Simulation summary

Crystal	Symmetry	Theory	Result
vacancy-ordered double perovskite Cs2ZrBr6	Fm-3m	DFT (r2SCAN)	volume of the conventional unit cell (36 atoms) 1326 Å³
rhombohedral KNbO3	R3m	DFT (PBEsol)	conventional cell volume (hexagonal axes, Z = 3) 192.4 Å³; volume per atom 12.83 Å³
BaGaF₅	#19	DFT (r2SCAN)	unit cell volume (Z = 4) 390.0 Å³; volume per atom 13.93 Å³
Bi₂WO₆	#29	DFT (PBEsol)	volume of the conventional unit cell 493.2 Å³; number of atoms in the cell 36